Calculations on S substituting for Te (next to 1 Be) in BeCd4Te5 (Cm) (1 in 15) with DFT (PBEsol) yield a ΔE_sub of -0.58 eV. Calculations on MgBe2Zn2S5 (R3m) (R3m order with 10% unlike pairs) with HSE06 hybrid DFT yield a density of 3.057 g/cc, a mean nearest-neighbor separation of 2.219 Å, a unit-cell edge length a of 3.697 Å and a c-axis length of 91.81 Å. Calculations on tetragonal NbPtV₂ (P4₂/mmc) with r2SCAN meta-GGA yield a V quadrupolar coupling constant CQ (absolute value) of 1.64 MHz and a highest nuclear quadrupole resonance frequency of vanadium of 0.344 MHz. Calculations on NaLaCu2I6 (R-3) with DFT (PBEsol) yield a density of 4.674 g/cc, a mean nearest-neighbor separation of 2.639 Å, a unit-cell edge length a of 7.606 Å, a c-axis length of 22.35 Å and a mean distance d_avg of the 6 nearest atoms from the Cu site of 3.463 Å. Calculations on AuSn5As4 (I4/mmm) with r2SCAN meta-GGA yield an Au-5d N(EF) per eV per Au atom of 0.071, a Sn-5s N(EF) per eV per Sn atom of 0.13, a Sn-5p N(EF) per eV per Sn atom of 0.31, an As-4s N(EF) per eV per As atom of 0.036 and an As-4p N(EF) per eV per As atom of 0.36. Calculations on tetragonal Ce₂NaSe₄ (I-42d) with r2SCAN meta-GGA yield a calculated energy band gap of 0.00 eV. With r2SCAN meta-GGA, we obtain for LiMn(CO3)2 (P-1) a largest atom-resolved magnetic moment of 3.35 μ_B, a saturation magnetisation μ_0M_s of 0.00 T and an energetic preference for ferromagnetism over the lowest-lying alternative ordering of -10 meV per magnetic atom. Calculations on tetragonal BPt₂Rh₄Y₂ (I4/mmm) with r2SCAN meta-GGA yield a zz component of the Y electric-field-gradient tensor in its principal axis system of 1.02 ×10²¹ V/m², an asymmetry parameter η of the Y EFG tensor of 0.00, a zz component of the B electric-field-gradient tensor in its principal axis system of 0.16 ×10²¹ V/m² and an asymmetry parameter η of the B EFG tensor of 0.00. Calculations on rhombohedral Al₅As₂P₂Sb (R3m) with DFT (PBEsol) yield a volume of 23.0 Å3/atom. With r2SCAN meta-GGA, we obtain for trigonal Al₂La₃MgO₉ (P-3m1) a net magnetic moment μ of 0.07 μB per atom. With r2SCAN meta-GGA, we obtain for tetragonal InNb₄Ru₅ (P4/mmm) (remark: metallic, and in good metals electrons carry most of the heat) a Pugh's ratio B/G of 5.77, a vl of 5.13 km s⁻¹, a transverse acoustic velocity of 1.92 km s⁻¹, an average speed of sound of 2.18 km s⁻¹, a ΘD of 258 K and an amorphous limit of the lattice thermal conductivity of 0.79 W/(m K). Calculations on a Sc/GaN(0001) stack with r2SCAN with HSE06 band edges (remark: this method failed its lab check) yield an n-type SBH of 1.65 eV and a p-type SBH of 1.50 eV. Calculations on monoclinic SiSr₃Zn₃ (C2/m) with r2SCAN meta-GGA yield a resistivity–mean free path product along the worst axis of 51.9 ×10⁻¹⁶ Ω m². Calculations on hexagonal Fe₃RuSc₂ (P6₃/mmc) with r2SCAN meta-GGA yield a modulus of rigidity (G) of 63 GPa. With r2SCAN+U, we obtain for monoclinic Co₃Li₂MnO₈ (C2/m) a Weiss temperature of -17 K. Calculations on BaCu2GeS4 (P3121) (at 1 GPa) with DFT (PBEsol) yield a lowest zone-center optical phonon frequency (negative if imaginary) of 47.47 1/cm. With r2SCAN meta-GGA, we obtain for Hf3N4 (R-3m) an effective mass of holes in the a–b plane of 0.51 mₑ and a hole effective mass along c of 0.35 mₑ. With HSE06 hybrid DFT, we obtain for Liᵢ migration in cubic gallium antimonide (GaSb) (F-43m) (zinc-blende, +1 charge state) an energy barrier for three-dimensional migration of 0.40 eV. With r2SCAN+rVV10, we obtain for monoclinic Ba₂O₈Te₃ (C2/c) a first-neighbor distance r(Te–O) of 1.85 Å and a first-neighbor distance r(Ba–O) of 2.60 Å. Calculations on VNi2Pt (I4/mmm) with r2SCAN meta-GGA yield an ε″ (interband, 3 eV) of 19 and an ε″ (interband, 5 eV) of 6.0. Calculations on tetragonal americium arsenate (AmAsO₄) (I4₁/a) with r2SCAN meta-GGA yield a specific isochoric heat capacity cv at T = 298 K of 0.292 J g⁻¹ K⁻¹. With r2SCAN meta-GGA, we obtain for a substitutionally disordered alloy of HfₓZr₁₋ₓC (x = 0.233) (Fm-3m) an average Hf–C nearest-neighbor distance of 2.34 Å and an average Zr–C nearest-neighbor distance of 2.35 Å. With r2SCAN+rVV10, we obtain for Fm-3m LaH2(111) on P63/mmc TlInS2(0001) a minimum interfacial distance of 2.84 Å and an interface dipole barrier of -0.40 eV. With r2SCAN meta-GGA, we obtain for a (100) slab of cubic inverse perovskite Ca₃GeO (top layer half a plane of Ca₂O, then CaGe, from the bulk band edges) (remark: The ionisation energy lies outside the usual range, so it may be wrong) a surface ionization energy of 1.57 eV. Calculations on YInSSe (R3m) with SevenNet-0 (machine-learned potential) yield a bulk modulus K of 36 GPa. With r2SCAN meta-GGA, we obtain for monoclinic GeNaNbO₅ (P2₁/c) (remark: without LO-TO splitting) a highest optical phonon frequency at Γ of 944 1/cm. Calculations on monoclinic B₂Be₃Mo₂ (C2/m) with r2SCAN meta-GGA yield an ε″ (interband, 0.5 eV) of 49, an ε″ (interband, 0.75 eV) of 43, an ε″ (interband, 1 eV) of 31, an ε″ (interband, 1.25 eV) of 25, an ε″ (interband, 1.5 eV) of 22 and an ε″ (interband, 2 eV) of 21. Calculations on the Zn_Ga-Cd_Ga associate in wurtzite gallium nitride with HSE06 hybrid DFT yield a (0/-) level relative to the valence band maximum of 0.36 eV, a (0/-) level's depth below the conduction band minimum of 2.84 eV, a (-/2-) level relative to the valence band maximum of 1.25 eV and a (-/2-) level's depth below the conduction band minimum of 1.95 eV. With r2SCAN meta-GGA, we obtain for tetragonal Co₃Sc₄Zn (P4/mmm) a d ln M/d ln V of 1.73 and a bulk modulus of elasticity of 92.6 GPa. Calculations on melt-quenched amorphous (In₂O₃)₀.₃₇(SnO₂)₀.₃₄₈(SiO₂)₀.₂₀₃(Ga₂O₃)₀.₀₈ with r2SCAN with HSE06's shift (remark: a learned potential made the glass) yield a n(633 nm) of 1.996. With LAK, we obtain for hexagonal Ga₂Mg (P6/mmm) a N(E) within ~0.2 eV of EF of 0.286 states/eV per atom and an average Fermi velocity of 13.84 10⁵ m/s. With DFT (PBEsol), we obtain for rhombohedral HgMnZn₃Zr (R3m) (+0.8% uniaxial deformation along [0001]) a unit-cell edge length a of 5.008 Å, a c-axis length of 13.12 Å, a density of 9.488 g/cc, a mean nearest-neighbor separation of 2.651 Å, a shortest Hg nearest-neighbour distance of 2.603 Å and a longest center-to-vertex distance in the Hg coordination polyhedron of 2.996 Å.